| formula | space group | theory | result |
|---|---|---|---|
| Bi4As2Se3 | P-3m1, #164 | r2SCAN+D4 | conventional cell volume (9 atoms) 260.4 Å³; volume per atom 28.93 Å³ |
| Ga5PAs2Sb2 | I-4m2, #119 | HSE06 | conventional cell volume 493.6 Å³; number of formula units Z 2 |
| BiSeBr | P21/m | rVV10 | conventional cell volume (6 atoms) 194.5 Å³; volume per atom 32.42 Å³ |
| LaGaSb2 | C222_1, #20 | r2SCAN+rVV10 | conventional cell volume (16 atoms) 440.6 Å³; volume per atom 27.54 Å³ |
| Ga4BiAs3 | P-43m, #215 | PET-MAD-S 1.6 (machine-learned potential) | conventional cell volume 199.7 Å³; number of atoms in the cell 8 |
| δ-NbNi3 | - | BLYP | conventional cell volume (Z = 2) 103.6 Å³; volume per atom 12.95 Å³ |
| NaTa10Nb4W7Bi2 | P4/mmm | r2SCAN | conventional cell volume 441.1 Å³; number of atoms in the cell 24; volume per atom 18.38 Å³ |
| W2Ta2S3Te4Se | P3m1, #156 | rVV10 | conventional cell volume (12 atoms) 280.1 Å³ |
| Mn3SnGe2 | P6/mmm, #191 | r2SCAN | conventional cell volume (Z = 1) 97.04 Å³ |
| Sb3GaP4 | Pm, #6 | SevenNet-0 (machine-learned potential) | conventional cell volume 222.9 Å³; number of atoms in the cell 8 |
| Sr3Bi2S6 | R-3m, #166 | r2SCAN+D3(BJ) | conventional cell volume (hexagonal axes, Z = 3) 880.2 Å³ |
| LaCu4Sn2 | I4/mcm, #140 | r2SCAN | conventional cell volume (28 atoms) 510.0 Å³ |
| Tl2Mn3Cl8 | C2/m, #12 | r2SCAN+U+rVV10 | conventional cell volume (Z = 2) 712.7 Å³; volume per atom 27.41 Å³ |
| Hf2TiO6 | Pca2_1, #29 | HSE06 | conventional cell volume 391.7 Å³; number of atoms in the cell 36 |
| ZrS | I4_1md, #109 | optB88-vdW | conventional cell volume (Z = 4) 143.9 Å³; volume per atom 17.98 Å³ |
| La2Pt3Zn3 | Amm2, #38 | LDA | conventional cell volume 305.6 Å³; number of atoms in the cell 16; volume per atom 19.10 Å³ |